Computed values

Calculations on rhombohedral Ni3O6Rh in R3, No. 146 with r²SCAN yield a magnetic moment of 0.30 μB per atom. Calculations on BaHgSbP in P4/nmm with r2SCAN+rVV10 yield a magnetic moment of 0.00 μB per atom. With r²SCAN, we obtain for Rb2Sn2O3 in I213 a magnetic moment of 0.00 μB per atom. Calculations on K2AuC6 in P-3m1 with r2SCAN+rVV10 yield a magnetic moment of 0.00 μB per atom. With r2SCAN+rVV10, we obtain for orthorhombic Li2O2Pd in Immm, No. 71 a magnetic moment of 0.00 μB per atom. Calculations on trigonal As6Ca2Y7 in P-3m1, No. 164 with r²SCAN yield a magnetic moment of 0.00 μB per atom. Calculations on cubic InLiNiSn in F-43m, No. 216 with r²SCAN yield a magnetic moment of 0.00 μB per atom. Calculations on hexagonal AgK2Sb in P63/mmc, No. 194 with r2SCAN+rVV10 yield a magnetic moment of 0.00 μB per atom.